r2SCAN run on AuGaLa (I41md) finished: unit cell volume = 295.8 Å³, number of formula units Z = 4
PBE+D3(BJ) run on Mo3ReS8 (P-6m2) finished: volume of the conventional unit cell (Z = 1) = 205.7 Å³, volume per atom = 17.14 Å³
r2SCAN run on In4SnGe3O14 (R-3m) finished: cell volume (hexagonal axes) = 722.7 Å³, number of formula units Z = 3
PBEsol run on CoCu4Sn (F-43m) (remark: not the ground state) finished: unit-cell volume (24 atoms) = 309.3 Å³, volume per atom = 12.89 Å³